First-principles data

compound  space group  functional  remark  net magnetic moment [μB per formula unit]
orthorhombic W$_{3}$O$_{8}$  Pbam  r2SCAN+U  -  0.00
C15 Ni$_{2}$La  Fd-3m  r2SCAN meta-GGA  -  0.00
monoclinic NbBF$_{8}$  P2/c  r2SCAN meta-GGA  -  0.00
tetragonal Al$_{6}$IrRuFe$_{4}$  I4/mmm  PBEsol+SOC  another spin order may be lower  2.96